According to HSE06 + SOC, holes in Cu3PSe2S2 (space group Pmn21) has a 600 K Seebeck coefficient when doped to 1e+18 carriers per cubic centimeter of 628 uV/K, a 600 K Seebeck coefficient when doped to 1e+19 carriers per cubic centimeter of 431 uV/K, a 600 K Seebeck coefficient when doped to 1e+20 carriers per cubic centimeter of 244 uV/K and a 600 K Seebeck coefficient when doped to 1e+21 carriers per cubic centimeter of 102 uV/K.